Simulation summary

Calculations on CaAl2SiO6 (space group P1) with r2SCAN yield a mean electron mass of 0.46 m_e.
With r2SCAN+rVV10, we obtain for K5SnBi3 (space group P21/c) a mean electron mass of 0.11 m_e.